When TbMoB₄ in Pbam is calculated with r2SCAN meta-GGA, the nearest neighbours (B–B) is 1.76 Å, the nearest neighbours (Mo–B) is 2.37 Å and the nearest neighbours (Tb–B) is 2.68 Å.